Calculated properties

[r²SCAN+U and HSE06] La2MgCrO6 (C2/m): high-frequency dielectric constant = 4.81, ionic dielectric constant = 23.5, optical refractive index = 2.19, optical anisotropy Δn = 0.135, reflectivity below the band gap = 0.140, electronic polarizability = 15.7 Å³ per formula unit
[HSE06+D3] beta-Ti3Au: formation enthalpy = -0.38 eV per atom
[SevenNet-0 (machine-learned potential)] Ba2CuAs (Fm-3m): cell volume per atom = 31.9 Å3/atom
[r²SCAN+rVV10] amorphous Al76Y24 oxide (remark: a learned potential made the glass): mass density = 3.789 g/cm^3, Young's modulus of elasticity = 137.946 GPa, average cation CN = 5.033, bond length averaged over all bonds = 1.966 Å, formation energy = -3.384 eV per atom
[DFT-r2SCAN] Ni7Sn (Fm-3m): 3d orbital population per Ni atom (occupied states) = 8.8, centre of gravity of the occupied Ni 3d states with respect to the Fermi energy = -2.10 eV, 5s orbital population per Sn atom (occupied states) = 1.4, centre of gravity of the occupied Sn 5s states with respect to the Fermi energy = -9.07 eV, 5p orbital population per Sn atom (occupied states) = 3.1, centre of gravity of the occupied Sn 5p states with respect to the Fermi energy = -5.01 eV
[DFT-r2SCAN] AgBi2RuO8 (Cmmm): 4d orbital population per Ag atom (occupied states) = 9.3, centre of gravity of the occupied Ag 4d states with respect to the Fermi energy = -3.35 eV, 6s orbital population per Bi atom (occupied states) = 1.3, centre of gravity of the occupied Bi 6s states with respect to the Fermi energy = -9.42 eV, 6p orbital population per Bi atom (occupied states) = 1.1, centre of gravity of the occupied Bi 6p states with respect to the Fermi energy = -5.09 eV
[DFT-r2SCAN] (100) wurtzite-derived Zn2PN3 surface (remark: on (100), next to N and Zn): r2SCAN dissociative adsorption energy of H2 (adjacent fragments) = -0.47 eV
[SCAN] CeRhAs (Pnma): elastic modulus C33 = 228 GPa, elastic modulus C44 = 36.9 GPa, elastic modulus C66 = 42.1 GPa
[r²SCAN+U+rVV10 shifted to the HSE06 gap] TlFe2Cl8 (C2/m): theoretical onset–gap separation (E_onset − E_gap) = 0.05 eV, threshold energy for direct absorption of 10 per micrometer = 2.07 eV, theoretical maximum power conversion efficiency of a 0.5 μm thick solar cell from direct absorption = 21.1 %
[DFT-r2SCAN] LaYO3 (Ibca), 300 K: phononic part of the thermal conductivity for heat flow along the crystallographic a axis = 5.5 W/m·K, lattice thermal conductivity along [010] = 5.7 W/m·K, κ_lat (c axis) = 6.3 W/m·K
[DFT-r2SCAN] La2PdPt3In2 (P3m1): 5d orbital population per Pt atom (occupied states) = 9.0, centre of gravity of the occupied Pt 5d states with respect to the Fermi energy = -3.18 eV, 5s orbital population per In atom (occupied states) = 1.2, centre of gravity of the occupied In 5s states with respect to the Fermi energy = -6.17 eV, 5p orbital population per In atom (occupied states) = 2.0, centre of gravity of the occupied In 5p states with respect to the Fermi energy = -3.22 eV
[r²SCAN+rVV10] C10H12N2O10Zn2 (P21/c): density of states effective mass for electrons = 19 m₀, conduction band effective density of states Nc at 300 K = 2.1e+21 cm⁻³, energy separation between the two lowest conduction bands = 0.00 eV, hole eff. mass = 3.7 m₀, hole DOS mass mdh = 5.1 m₀, effective density of states for holes at T = 300 K = 2.9e+20 cm⁻³